{"formula": "non-crystalline (SiO2)0.621(Li2O)0.2(La2O3)0.117(B2O3)0.062", "xc": "r2SCAN+rVV10", "remark": "a learned potential made the glass", "density [g/cm3]": 3.291, "Young's modulus [GPa]": 69.673, "average cation coordination number": 4.406, "avg. bond length [Å]": 1.941, "formation energy relative to the pure elements [eV per atom]": -3.007}